Calculated properties

We ran r2SCAN meta-GGA on PdLi₄SbO₆ (space group C2) and found that its magnetic moment per formula unit is 0.00 μB.

When Ir₂ZrLi (space group P6₃/mmc) is calculated with r2SCAN meta-GGA, the magnetic moment per formula unit is 0.00 μB.

When Ba4Ce2BiNbO12 (space group R-3) is calculated with r2SCAN meta-GGA, the magnetic moment per formula unit is 0.00 μB.

When mcbirneyite (V₂Cu₃O₈) is calculated with DFT (PBEsol) (remark: doubtful: a reported test of magnetic order or of stability may not show what is said of it; other calculations of this phase find no net moment), the magnetic moment per formula unit is 1.03 μB.

When CuGd₂RbS₄ (space group Cmcm) is calculated with r2SCAN meta-GGA, the magnetic moment per formula unit is 0.00 μB.

When RhAcGe (space group Pnma) is calculated with r2SCAN meta-GGA, the magnetic moment per formula unit is 0.00 μB.

When BaCdC₂O₆ (space group R-3c) is calculated with r2SCAN meta-GGA, the magnetic moment per formula unit is 0.00 μB.

We ran r2SCAN meta-GGA on BiGe₄Te₅ (space group Immm) and found that its magnetic moment per formula unit is 0.00 μB.

We ran r2SCAN meta-GGA on Sc3HfO4 (space group Cmmm) and found that its magnetic moment per formula unit is 0.00 μB.

When In₂RhBa₈ (space group C2/m) is calculated with r2SCAN meta-GGA, the magnetic moment per formula unit is 0.17 μB.

We ran r2SCAN meta-GGA on MnBa₃Ge (space group P4/nmm) and found that its magnetic moment per formula unit is 0.8 μB.

We ran DFT (PBEsol) on Au₃Pt₅Co₂Fe₂ (space group Cm) (remark: another spin order may be lower) and found that its magnetic moment per formula unit is 11.83 μB.

We ran rVV10 on Nb₂MnS₆ (space group C2/m) (remark: not the ground state) and found that its magnetic moment per formula unit is 2.88 μB.

When SrNd₃N (space group Pm-3m) is calculated with PBEsol+U+SOC (remark: another spin order may be lower), the magnetic moment per formula unit is 10.41 μB.

We ran r²SCAN+U on Cs2CuAuO2 (space group P42/mnm) and found that its magnetic moment per formula unit is 0.00 μB.

We ran r²SCAN+D4 on MoTeS (space group P-3m1) and found that its magnetic moment per formula unit is 0.00 μB.

When C15 Os₂U is calculated with HSE06 hybrid DFT, the magnetic moment per formula unit is 2.20 μB.

When Al₂Cd₂Te₅ (space group C2) is calculated with r²SCAN+rVV10, the magnetic moment per formula unit is 0.00 μB.

When MnCo2NiPt4 (space group Fmm2) is calculated with r2SCAN meta-GGA (remark: another spin order may be lower), the magnetic moment per formula unit is 10.38 μB.

When Mn₄ScO₈ (space group P6₃mc) is calculated with PBE+U (remark: another spin order may be lower), the magnetic moment per formula unit is 15.00 μB.

We ran rVV10 on τ-boride Co₂₁Ta₂B₆ and found that its magnetic moment per formula unit is 18.13 μB.

When phenacite-type WLi₂O₄ is calculated with r2SCAN meta-GGA, the magnetic moment per formula unit is 0.00 μB.

We ran DFT (PBEsol) on In4Sn2Bi (space group I4/mmm) and found that its magnetic moment per formula unit is 0.00 μB.

We ran r2SCAN meta-GGA on alpha-SrCN₂ and found that its magnetic moment per formula unit is 0.00 μB.